Simulation summary

formula & space group & case & theory & remark & result \\
\hline
Ni6SnAs & P4/mmm & - & DFT-HSE06 & - & computed band gap E_g 0.00 eV \\
S2 Zr9 & I4₁/amd & - & DFT-r2SCAN & - & unscreened Drude plasma energy 1.30 eV; lowest bulk plasmon energy 18.32 eV; plasmonic quality factor −ε_1/ε_2 at 633 nm 0.06; solar absorptivity of the opaque material 41 %; daylight transmission at 10 nm thickness 21 %; hyperbolic bandwidth 0.00 eV \\
Ba2 Cu1 La4 O10 Pt1 & Cmmm & - & DFT-r2SCAN & - & Cu local moment 0.61 Bohr magnetons \\
SrCoN3 & C2/m & - & DFT-r2SCAN & - & electron effective mass along a direction 7° from [100] 3.2 m0; b-axis electron effective mass 8.5 m0; effective electron mass at 7° to the ab-plane normal 24 m0 \\
Al1 Sc3 & Pm3̄m & - & DFT-r2SCAN & - & d ln μ/d ln V of the magnetic moment μ 0.69; bulk modulus under hydrostatic loading 65.1 GPa \\
MgO & Fm-3m & Na on Mg's site next to interstitial H & DFT-HSE06 & - & metastable E(0/1−) - E_VBM 6.20 eV; metastable E_CBM - E(0/1−) 0.34 eV; metastable E(1−/2−) - E_VBM 4.60 eV; metastable E_CBM - E(1−/2−) 1.94 eV \\
As1 Ca3 F3 & P2₁/m & - & DFT-PBEsol & doubtful & harmonic average of the effective mass of holes over crystal directions 0.802 m0 \\
As4 Au2 Ba3 Zn2 & P3̄m1 & - & BEEF-vdW & doubtful: differences from other cells or methods may come from unequal k-meshes, smearings or other settings & lowest q = 0 optical phonon frequency ν_opt (minus sign if imaginary) 32.57 1/cm \\